When Au3Ag2Sb (No. 65) is calculated with r2SCAN meta-GGA, the electric field gradient Vzz at Ag is -2.76 ×10²¹ V/m², the EFG asymmetry parameter η at the Ag site is 0.07, the electric field gradient Vzz at Sb is -6.33 ×10²¹ V/m², the EFG asymmetry parameter η at the Sb site is 0.09, the modulus of the antimony nuclear quadrupole coupling e²Qq/h is 83.1 MHz and the position of the highest-frequency peak in the antimony NQR spectrum is 24.9 MHz.
When NiTlIO6 (No. 149) is calculated with r2SCAN meta-GGA, the electric field gradient Vzz at O is 14.3 ×10²¹ V/m², the EFG asymmetry parameter η at the O site is 0.76, the modulus of the oxygen nuclear quadrupole coupling e²Qq/h is 8.85 MHz and the position of the highest-frequency peak in the oxygen NQR spectrum is 2.44 MHz.
We ran r2SCAN+U on VCoMg14O16 (No. 47) and found that its electric field gradient Vzz at Co is 9.97 ×10²¹ V/m², its EFG asymmetry parameter η at the Co site is 0.64, its modulus of the cobalt nuclear quadrupole coupling e²Qq/h is 101 MHz, its position of the highest-frequency peak in the cobalt NQR spectrum is 20.8 MHz, its electric field gradient Vzz at V is -0.82 ×10²¹ V/m² and its EFG asymmetry parameter η at the V site is 0.22.
We ran r2SCAN meta-GGA on Ag6ClF5 (No. 12) and found that its electric field gradient Vzz at Cl is -1.45 ×10²¹ V/m², its EFG asymmetry parameter η at the Cl site is 0.26, its modulus of the chlorine nuclear quadrupole coupling e²Qq/h is 2.86 MHz and its position of the highest-frequency peak in the chlorine NQR spectrum is 1.45 MHz.
When Zn2IrTa (No. 59) is calculated with r2SCAN meta-GGA, the electric field gradient Vzz at Ta is 18.1 ×10²¹ V/m², the EFG asymmetry parameter η at the Ta site is 0.70, the modulus of the tantalum nuclear quadrupole coupling e²Qq/h is 1388 MHz, the position of the highest-frequency peak in the tantalum NQR spectrum is 282 MHz, the electric field gradient Vzz at Zn is 6.69 ×10²¹ V/m² and the EFG asymmetry parameter η at the Zn site is 0.58.
We ran r2SCAN+rVV10 on Tl2PoBr6 (No. 14) and found that its electric field gradient Vzz at Tl is -3.36 ×10²¹ V/m², its EFG asymmetry parameter η at the Tl site is 0.80, its electric field gradient Vzz at Po is -1.53 ×10²¹ V/m² and its EFG asymmetry parameter η at the Po site is 0.94.
When Na2ZrSe2S (C2/m) is calculated with r2SCAN meta-GGA, the electric field gradient Vzz at S is -1.27 ×10²¹ V/m², the EFG asymmetry parameter η at the S site is 0.56, the modulus of the sulfur nuclear quadrupole coupling e²Qq/h is 2.12 MHz and the position of the highest-frequency peak in the sulfur NQR spectrum is 1.12 MHz.
When Ta3V8W (P3m1) is calculated with r2SCAN meta-GGA, the electric field gradient Vzz at W is 1.22 ×10²¹ V/m² and the EFG asymmetry parameter η at the W site is 0.00.